First-principles data

DFT-r2SCAN gives Na2AuAs in Cmcm, No. 63 a net Bader charge of gold of -0.61 e.